Calculated properties

ZnHgSe2 in P3m1
functional: Stillinger-Weber (force field)
lowest zone-center optical phonon frequency (negative if imaginary): 34.90 cm^-1

InAl2P2Sb in I-4m2
functional: PET-OMat-S (machine-learned potential)
lowest zone-center optical phonon frequency (negative if imaginary): 67.95 cm^-1
mean κ_lat (T = 300 K): 23.16 W m⁻¹ K⁻¹
300 K lattice thermal conductivity (LTC) transverse to the c axis: 26.83 W m⁻¹ K⁻¹
isotropic average of the lattice thermal conductivity tensor at 300 K in the absence of isotopic disorder: 23.42 W m⁻¹ K⁻¹

MoW2Ru9 in P-3m1
functional: GGA-PBEsol
lowest zone-center optical phonon frequency (negative if imaginary): 99.62 cm^-1

LiNbSe3 in R-3
functional: vdW-DF-C09
lowest zone-center optical phonon frequency (negative if imaginary): 75.25 cm^-1

Ga3PAsSb in P3m1
functional: r²SCAN
lowest zone-center optical phonon frequency (negative if imaginary): 50.34 cm^-1
mean κ_lat (T = 300 K): 22.56 W m⁻¹ K⁻¹
300 K lattice thermal conductivity (LTC) transverse to the c axis: 24.43 W m⁻¹ K⁻¹
c-axis component of the lattice thermal conductivity tensor at 300 K: 18.81 W m⁻¹ K⁻¹
isotropic average of the lattice thermal conductivity tensor at 300 K in the absence of isotopic disorder: 23.09 W m⁻¹ K⁻¹

Ca2BiIO6 in R3
functional: HSE
lowest zone-center optical phonon frequency (negative if imaginary): 101.0 cm^-1

Y2IrSi in Amm2
functional: PET-OMAD-S (machine-learned potential)
lowest zone-center optical phonon frequency (negative if imaginary): 97.61 cm^-1

Li3N in Pm-3m
functional: rev-vdW-DF2
lowest zone-center optical phonon frequency (negative if imaginary): 265.6 cm^-1

orthorhombic NiGe in Pnma, +2% uniaxial strain along [001], other dimensions held
functional: r²SCAN
lowest zone-center optical phonon frequency (negative if imaginary): 102.0 cm^-1

FeRhCoSi in F-43m, under uniaxial strain of +2% in the [001] direction, other dimensions fixed
functional: MACE-MPA-0 (machine-learned potential)
lowest zone-center optical phonon frequency (negative if imaginary): 161.8 cm^-1

CN in Pnnm
functional: HISS
lowest zone-center optical phonon frequency (negative if imaginary): 305.8 cm^-1

Sc3Ir2Hg3 in P-62m
functional: HSE
lowest zone-center optical phonon frequency (negative if imaginary): 55.61 cm^-1

Al2Te3 in Cc, at 2 GPa
functional: r²SCAN
lowest zone-center optical phonon frequency (negative if imaginary): 46.07 cm^-1
ε_∞ (isotropic average): 7.511
static refractive index n(0) averaged over directions: 2.741

CoSbS4 in C2/m
functional: rVV10
lowest zone-center optical phonon frequency (negative if imaginary): 118.1 cm^-1

BaYCuS3 in Cmcm, strained +2.25% in shear between [001] and [010]
functional: r²SCAN
lowest zone-center optical phonon frequency (negative if imaginary): 63.30 cm^-1
ε_∞ (isotropic average): 6.027
static refractive index n(0) averaged over directions: 2.455

hexagonal La2O3
functional: GGA-PBEsol
lowest zone-center optical phonon frequency (negative if imaginary): 103.6 cm^-1
ε_∞ (isotropic average): 4.887
static refractive index n(0) averaged over directions: 2.211
signed birefringence (n_ε − n_ω): -0.016
measured: electronic permittivity = 4 (refractive index squared), refractive index = 1.89 (at 2000 nm)

Mg2Ge2PBi3 in C2, strained +4.5% in shear between [001] and [010]
functional: r²SCAN
lowest zone-center optical phonon frequency (negative if imaginary): 29.31 cm^-1

C16 Zr2Ni
functional: EAM (force field)
lowest zone-center optical phonon frequency (negative if imaginary): 93.79 cm^-1

ScY4N5 in I4/m
functional: GGA-PBEsol
remark: doubtful: two programs disagree under PBEsol
lowest zone-center optical phonon frequency (negative if imaginary): -91.65 cm^-1

In4Sb3Bi in Amm2
functional: PET-MAD-S 1.6 (machine-learned potential)
lowest zone-center optical phonon frequency (negative if imaginary): 32.25 cm^-1

Na3YP2O8 in C2/m
functional: GGA-PBEsol
lowest zone-center optical phonon frequency (negative if imaginary): 50.00 cm^-1
ε_∞ (isotropic average): 2.751
static refractive index n(0) averaged over directions: 1.659

Pb2TiSnO6 in P4mm
functional: MACE-MPA-0 (machine-learned potential)
lowest zone-center optical phonon frequency (negative if imaginary): -96.87 cm^-1

BaPbSSe in R3m
functional: r²SCAN
lowest zone-center optical phonon frequency (negative if imaginary): 38.60 cm^-1

OsO4 in I-42m
functional: rVV10
lowest zone-center optical phonon frequency (negative if imaginary): 100.7 cm^-1